DFT results

crystal & space group & functional & remark & total spin moment [μB per formula unit] \\
\hline
hexagonal Br6 Cs1 Fr1 Mn2 & P6̄m2 & LDA+U+SOC & not the ground state & 10.00 \\
tetragonal As1 Np2 P1 & P4/mmm & r2SCAN meta-GGA & another spin order may be lower & 7.96 \\
rhombohedral Cr1 Li1 S1 Se1 & R3m & r2SCAN meta-GGA & another spin order may be lower & 3.0 \\
orthorhombic Cr2 Hg1 O8 P2 & Fddd & PBE+U & - & 0.00 \\
LaIrAs & I41md & r2SCAN meta-GGA & - & 0.00 \\
tetragonal Ge1 Mn6 Si1 & P4/mmm & r2SCAN meta-GGA & - & 2.2 \\
monoclinic C4 O2 Ti5 & C2/m & r2SCAN meta-GGA & - & 0.00 \\
tetragonal Si4 Ti3 Zr2 & P4₁2₁2 & r2SCAN meta-GGA & - & 0.00 \\
trigonal As2 Be2 Mg1 & P3̄m1 & r2SCAN meta-GGA & - & 0.00 \\
tetragonal Ca3 Mg2 Se5 & I4̄ & r²SCAN+rVV10 & - & 0.00 \\
SrCu5P2 & Immm & r2SCAN meta-GGA & - & 0.00 \\
La3Ge5 & P-62m & r2SCAN meta-GGA & - & 0.00 \\
Mn4BO7 & P63 & PBE+U & another spin order may be lower & 17.00 \\
hexagonal Ba1 Ge3 O9 Sn1 & P6̄c2 & r2SCAN meta-GGA & - & 0.00 \\
orthorhombic gadolinium scandate & - & PBE0 & in its own antiferromagnetic order & 0.00 \\
In4AlN5 & I-4m2 & r2SCAN meta-GGA & - & 0.00 \\